compound	symmetry	case	method	remark	result
Na3Ba3AsSb2	P-62m	-	DFT (PBEsol)	doubtful	static dielectric constant ε_0 18.5
Bi2S2Se	Immm	-	r2SCAN meta-GGA	-	lattice parameter along the a axis 4.106 angstrom; lattice constant b 5.561 angstrom; c-axis lattice parameter 13.21 angstrom; crystallographic density D_x 6.179 g/cm3; mean distance to the closest neighbouring atom 2.828 angstrom
CuIn2AsTe2	I-4m2	temperature: 300	HSE06 hybrid DFT	-	c-axis lattice thermal conductivity at room temperature from the Boltzmann transport equation with HSE06 5.93 W/m-K
PdBiAs2	C2/m	-	r2SCAN meta-GGA	-	unscreened Drude plasma energy 6.01 eV; minimum principal-axis bare plasma energy ħω_p,min 4.95 eV; energy of the lowest-lying plasmon 17.15 eV; plasmonic FOM (−Re ε/Im ε) at 633 nm 0.14; α_s (opaque sample) 37 %; light transmittance τ_v of a 10 nm layer 21 %